Q: What does r2SCAN+rVV10 with HSE06 band edges give for the orthorhombic Ge2ON2(010)/α-GaF3(01-12) heterojunction?
A: The valence offset (film less substrate) is 3.28 eV and the conduction offset (film less substrate) is -0.0210 eV.

Task: estimate the r2SCAN+rVV10 with HSE06 band edges result for the half-Heusler ThNiSn(100)/cubic BaSnO3(100) heterojunction.
Answer: valence offset (film less substrate) 3.11 eV and conduction offset (film less substrate) 0.759 eV

Task: estimate the r2SCAN+rVV10 with HSE06 band edges result for the orthorhombic perovskite YScO3(110)/rhombohedral MgPdF6(01-12) heterojunction.
Answer: valence offset (film less substrate) 2.46 eV and conduction offset (film less substrate) 4.53 eV

Task: estimate the r2SCAN+rVV10 with HSE06 band edges result for the α-GaF3(01-12)/cubic BAs(110) heterojunction.
Answer: valence offset (film less substrate) -6.08 eV and conduction offset (film less substrate) -0.0765 eV

Task: estimate the r2SCAN+rVV10 with HSE06 band edges result for the cubic ZnGa2O4(111)/wurtzite-stannite Cu2MgSiS4(110) heterojunction.
Answer: valence offset (film less substrate) -1.81 eV and conduction offset (film less substrate) -0.49 eV

Q: What does r2SCAN+rVV10 with HSE06 band edges give for the ε-GaSe(0001)/cubic CeO2(111) heterojunction?
A: The valence offset (film less substrate) is 1.31 eV and the conduction offset (film less substrate) is -0.386 eV.

Task: estimate the r2SCAN+rVV10 with HSE06 band edges result for the orthorhombic V2MoO8(010)/rhombohedral RbTmS2(10-14) heterojunction (remark: 4f levels left out).
Answer: valence offset (film less substrate) -1.56 eV and conduction offset (film less substrate) -2.80 eV

Task: estimate the r2SCAN+rVV10 with HSE06 band edges result for the orthorhombic K2PtS2(011)/tetragonal BaMoO4(001) heterojunction.
Answer: valence offset (film less substrate) 3.50 eV and conduction offset (film less substrate) 0.383 eV

Q: What does r2SCAN+rVV10 with HSE06 band edges give for P212121 As2O5(100) on F-43m ZrCoBi(100)?
A: The valence offset (film less substrate) is -3.34 eV and the conduction offset (film less substrate) is -0.842 eV.

Q: What does r2SCAN+rVV10 with HSE06 band edges give for the 4H-CdBr2(0001) [4H polytype]/hexagonal MoSe2(0001) heterojunction?
A: The valence offset (film less substrate) is -2.44 eV and the conduction offset (film less substrate) is 0.0430 eV.

Q: What does r2SCAN+rVV10 with HSE06 band edges give for P-3m1 BaMg2Sb2(0001) on Fddd Sc2S3(001)?
A: The valence offset (film less substrate) is 1.67 eV and the conduction offset (film less substrate) is 0.91 eV.

Task: estimate the r2SCAN+rVV10 with HSE06 band edges result for the tetragonal Ba3SiO5(110)/orthorhombic BiNbO4(010) heterojunction.
Answer: valence offset (film less substrate) 1.08 eV and conduction offset (film less substrate) 1.88 eV

Q: What does r2SCAN+rVV10 with HSE06 band edges give for F-43m ZnTe(110) on P63mc InN(11-20)?
A: The valence offset (film less substrate) is 0.632 eV and the conduction offset (film less substrate) is 1.98 eV.

Q: What does r2SCAN+rVV10 with HSE06 band edges give for the rhombohedral RbLuSe2(10-14)/rhombohedral MgPdF6(11-20) heterojunction?
A: The valence offset (film less substrate) is 3.41 eV and the conduction offset (film less substrate) is 1.83 eV.

Q: What does r2SCAN+rVV10 with HSE06 band edges give for the orthorhombic K2S3(110)/hexagonal MoTe2(0001) heterojunction?
A: The valence offset (film less substrate) is 0.260 eV and the conduction offset (film less substrate) is 1.42 eV.

Task: estimate the HSE06 result for the tetragonal AgAlSe2(101)/tetragonal AgGaSe2(101) heterojunction (remark: not checked against measurements).
Answer: valence offset (film less substrate) -0.30 eV and conduction offset (film less substrate) 0.61 eV

Task: estimate the r2SCAN+rVV10 with HSE06 band edges result for the tetragonal Rb2HgO2(110)/hexagonal CdSe(10-10) heterojunction.
Answer: valence offset (film less substrate) -0.696 eV and conduction offset (film less substrate) 1.24 eV

Task: estimate the r2SCAN+rVV10 with HSE06 band edges result for the orthorhombic FeP2(010)/hexagonal MoTe2(0001) heterojunction.
Answer: valence offset (film less substrate) -0.915 eV and conduction offset (film less substrate) -0.509 eV

Task: estimate the r2SCAN+rVV10 with HSE06 band edges result for the NaCl-type LiI(111)/rhombohedral Al2O3(0001) heterojunction.
Answer: valence offset (film less substrate) 1.64 eV and conduction offset (film less substrate) -1.60 eV

Task: estimate the r2SCAN+rVV10 with HSE06 band edges result for the rhombohedral MgPSe3(0001)/cubic GaSb(110) heterojunction.
Answer: valence offset (film less substrate) -1.97 eV and conduction offset (film less substrate) 0.42 eV

Task: estimate the r2SCAN+rVV10 with HSE06 band edges result for the cubic CuBr(100)/spinel ZnCr2O4(100) heterojunction.
Answer: valence offset (film less substrate) 1.38 eV and conduction offset (film less substrate) -0.68 eV

Task: estimate the r2SCAN+rVV10 with HSE06 band edges result for the tetragonal BiOBr(001)/cubic MgSe(100) heterojunction.
Answer: valence offset (film less substrate) -2.79 eV and conduction offset (film less substrate) -2.53 eV

Q: What does r2SCAN+rVV10 with HSE06 band edges give for I-42m Cu2CdSiTe4(001) on P4mm BaTiO3(100)?
A: The valence offset (film less substrate) is 2.83 eV and the conduction offset (film less substrate) is 0.682 eV.

Task: estimate the r2SCAN+rVV10 with HSE06 band edges result for the tetragonal AgInS2(101)/cubic InP(110) heterojunction.
Answer: valence offset (film less substrate) -0.250 eV and conduction offset (film less substrate) -0.179 eV